GFN1-xTB (tight binding) gives β-Sn in I41/amd an energy relative to the diamond cubic phase of -640.9 meV per atom.